DFT results

r2SCAN meta-GGA gives Mg₄HfN₄ in Cmcm, No. 63 a magnetic moment of 0.0 μB per atom.
rVV10 predicts that TiFe₄Ir in F4̄3m, No. 216 (+2.4% uniaxial strain parallel to [001]) has a magnetic moment of 1.2 μB per atom.
r2SCAN meta-GGA predicts that LaMg₃N₃ in C2/m, No. 12 has a magnetic moment of 0.0 μB per atom.
r2SCAN meta-GGA gives α-Eu₂GeS₄ a magnetic moment of 2.0 μB per atom.